crystal	space group	theory	remark	result
TaAu8	I4/mmm, #139	DFT-r2SCAN	-	volume of the unit cell 320.0 Å³; number of formula units Z 2
InSnO3	P-31m, #162	DFT-r2SCAN	-	volume of the unit cell (Z = 2) 171.0 Å³
Hf2Fe3Si4	Cmce, #64	DFT-r2SCAN	-	cell volume V 482.8 Å³; number of formula units Z 4
Co6BSn2	Fm-3m	mBEEF	doubtful	unit cell volume (Z = 4) 437.0 Å³
TiSnPtTe6	P3m1	r2SCAN+D3(BJ)	-	conventional cell volume (9 atoms) 255.8 Å³; volume per atom 28.42 Å³
Sr2ZrTiO6	I4/m	DFT-PBEsol	-	unit cell volume 254.4 Å³; number of formula units Z 2
Co4NiIr5	Amm2, #38	DFT-r2SCAN	-	volume of the conventional unit cell 257.4 Å³; number of atoms in the cell 20; volume per atom 12.87 Å³
BaSrSnTiO6	Pmm2	DFT-PBE	-	volume of the unit cell (10 atoms) 136.4 Å³